First-principles data

Re2SbO6 (C2/c) was studied in r²SCAN, where its Re–O nearest-neighbor distance equals 1.91 Å and its Sb–O nearest-neighbor distance equals 2.02 Å.

Mg2Ca5 (R-3m) was studied in r²SCAN, where its Ca–Mg nearest-neighbor distance equals 3.39 Å.

Tm2PmLi3Te6 (C2/m) was studied in r2SCAN+rVV10, where its Li–Te nearest-neighbor distance equals 2.97 Å, its Tm–Te nearest-neighbor distance equals 3.04 Å and its Pm–Te nearest-neighbor distance equals 3.12 Å.

PdMn2Cs4F12 (I41/amd) was studied in r2SCAN+U, where its Mn–F nearest-neighbor distance equals 1.83 Å, its Pd–F nearest-neighbor distance equals 2.00 Å and its Cs–F nearest-neighbor distance equals 3.04 Å.

CsSrSmCl6 (P-31c) was studied in r2SCAN+rVV10, where its Sm–Cl nearest-neighbor distance equals 2.71 Å, its Sr–Cl nearest-neighbor distance equals 2.88 Å and its Cs–Cl nearest-neighbor distance equals 3.44 Å.

Within r²SCAN, GaAgAu2 (P21/c) is found to have an Au–Ga nearest-neighbor distance of 2.62 Å and an Ag–Ga nearest-neighbor distance of 2.76 Å.

Within r²SCAN, Pb2CuPuS5 (Cmc21) is found to have a Cu–S nearest-neighbor distance of 2.27 Å, a Pu–S nearest-neighbor distance of 2.66 Å and a Pb–S nearest-neighbor distance of 2.91 Å.

InCu2Y (P63/mmc) was studied in r²SCAN, where its dNN(Cu–Cu) equals 2.64 Å, its Cu–In nearest-neighbor distance equals 2.72 Å and its Y–Cu nearest-neighbor distance equals 2.89 Å.

Within r²SCAN, AgPd4Se8 (F-43m) is found to have a Pd–Se nearest-neighbor distance of 2.51 Å and an Ag–Se nearest-neighbor distance of 2.56 Å.

Within r2SCAN+rVV10, PaMnNaSe4 (Imma) is found to have a Mn–Se nearest-neighbor distance of 2.68 Å, a Pa–Se nearest-neighbor distance of 2.72 Å and a Na–Se nearest-neighbor distance of 2.75 Å.

Ir3Ge2P2 (P21/c) was studied in r²SCAN, where its Ir–P nearest-neighbor distance equals 2.27 Å and its Ir–Ge nearest-neighbor distance equals 2.48 Å.

Within r2SCAN+rVV10, Y2TlCsS4 (P-6m2) is found to have an Y–S nearest-neighbor distance of 2.75 Å, a Tl–S nearest-neighbor distance of 3.22 Å and a Cs–S nearest-neighbor distance of 3.44 Å.

AlGaMo (P-1) was studied in r²SCAN, where its dNN(Ga–Ga) equals 2.57 Å, its dNN(Mo–Mo) equals 2.63 Å and its Mo–Al nearest-neighbor distance equals 2.65 Å.

AuAgCa (Imm2) was studied in r²SCAN, where its Ag–Au nearest-neighbor distance equals 2.72 Å, its Ca–Au nearest-neighbor distance equals 3.18 Å and its Ca–Ag nearest-neighbor distance equals 3.20 Å.

Within r²SCAN, NiYSrSe3 (C2/m) is found to have a Ni–Se nearest-neighbor distance of 2.42 Å, an Y–Se nearest-neighbor distance of 2.83 Å and a Sr–Se nearest-neighbor distance of 3.12 Å.

Within r²SCAN, Pd9FeTa2 (P4/mmm) is found to have a Ta–Pd nearest-neighbor distance of 2.68 Å, a dNN(Pd–Pd) of 2.75 Å and a Fe–Pd nearest-neighbor distance of 2.77 Å.

Within r2SCAN+U+rVV10, VZnRbCl6 (C2) is found to have a V–Cl nearest-neighbor distance of 2.37 Å, a Zn–Cl nearest-neighbor distance of 2.43 Å and a Rb–Cl nearest-neighbor distance of 3.23 Å.

Within r2SCAN+rVV10, C14H10O6U (C2/m) is found to have a H–C nearest-neighbor distance of 1.08 Å, a C–O nearest-neighbor distance of 1.27 Å, a dNN(C–C) of 1.39 Å and a U–O nearest-neighbor distance of 1.78 Å.

Within r²SCAN, mooihoekite (Fe9Cu9S16) is found to have a Cu–S nearest-neighbor distance of 2.25 Å and a Fe–S nearest-neighbor distance of 2.26 Å.

Within r²SCAN, CsTl(SO4)2 (P-3) is found to have a S–O nearest-neighbor distance of 1.45 Å, a Tl–O nearest-neighbor distance of 2.24 Å and a Cs–O nearest-neighbor distance of 3.14 Å.

Within r²SCAN, Zn2Ag4Ba (I4/mmm) is found to have a dNN(Zn–Zn) of 2.73 Å, a dNN(Ag–Ag) of 2.80 Å and a Ba–Ag nearest-neighbor distance of 3.12 Å.

TlAsI4 (C2/c) was studied in r2SCAN+rVV10, where its As–I nearest-neighbor distance equals 2.76 Å and its Tl–I nearest-neighbor distance equals 3.37 Å.

Within r²SCAN, Mn2Ni3Pt3 (Pmmm) is found to have a Mn–Ni nearest-neighbor distance of 2.59 Å and a Ni–Pt nearest-neighbor distance of 2.59 Å.

Within r²SCAN, Pd2CaSr2 (Immm) is found to have a dNN(Pd–Pd) of 2.78 Å, a Ca–Pd nearest-neighbor distance of 2.95 Å and a Sr–Pd nearest-neighbor distance of 3.20 Å.

Within r²SCAN, NbTiZr (Pm) is found to have a Ti–Nb nearest-neighbor distance of 2.77 Å and a dNN(Zr–Zr) of 2.91 Å.

Within r²SCAN, ZnLa (Pnma) is found to have a dNN(Zn–Zn) of 2.84 Å and a La–Zn nearest-neighbor distance of 3.13 Å.

ZnPtMg (Cmcm) was studied in r²SCAN, where its Pt–Zn nearest-neighbor distance equals 2.57 Å and its Mg–Pt nearest-neighbor distance equals 2.75 Å.

Within r2SCAN+rVV10, BaTe6 (P21/m) is found to have a dNN(Te–Te) of 2.80 Å and a Ba–Te nearest-neighbor distance of 3.53 Å.

Bi2AgSbS6 (R3) was studied in r2SCAN+rVV10, where its Ag–S nearest-neighbor distance equals 2.45 Å, its Sb–S nearest-neighbor distance equals 2.50 Å and its Bi–S nearest-neighbor distance equals 2.75 Å.

Within r²SCAN, Cu2Y2La (P4/mbm) is found to have a dNN(Cu–Cu) of 2.61 Å, an Y–Cu nearest-neighbor distance of 2.96 Å and a La–Cu nearest-neighbor distance of 3.16 Å.

Within r²SCAN, Fe6Mn6Sc (Immm) is found to have a dNN(Fe–Fe) of 2.38 Å, a dNN(Mn–Mn) of 2.46 Å, a Mn–Fe nearest-neighbor distance of 2.50 Å and a Sc–Mn nearest-neighbor distance of 2.93 Å.

Within r2SCAN+rVV10, TcTlCs2Cl6 (Fm-3m) is found to have a Tc–Cl nearest-neighbor distance of 2.40 Å, a Tl–Cl nearest-neighbor distance of 2.97 Å and a Cs–Cl nearest-neighbor distance of 3.80 Å.